According to DFT-r2SCAN, Ru5VZr4 in P4/mmm, No. 123 (remark: metallic, and in good metals electrons carry most of the heat) has a Pugh ratio (K/G) of 2.31, a speed of sound (longitudinal) of 5.83 km s⁻¹, a S-wave velocity V_S of 3.05 km s⁻¹, a v_m of 3.41 km s⁻¹, a Debye temperature T_D of 399 K and a glass limit of κ_lat of 1.0 W/(m·K).
At the DFT-r2SCAN level, KMoO6As in Pnma, No. 62 shows a hole effective mass along b of 3.1 mₑ, a m*_h,a of 6.5 mₑ and a c-axis hole mass m_h,c of 9.3 mₑ.
At the DFT-r2SCAN level, Zr3Fe3CuGe2 in P-62m shows a Zr magnetic moment of -0.22 μ_B, a Fe magnetic moment of 2.90 μ_B and a Cu magnetic moment of 0.03 μ_B.
According to HSE06+SOC, electrons in scheelite-type HfSiO4 in I41/a has a thermopower at 900 K for a doping level of 1e+18 cm⁻³ of -864 uV/K, a thermopower at 900 K for a doping level of 1e+19 cm⁻³ of -665 uV/K, a thermopower at 900 K for a doping level of 1e+20 cm⁻³ of -467 uV/K and a thermopower at 900 K for a doping level of 1e+21 cm⁻³ of -268 uV/K.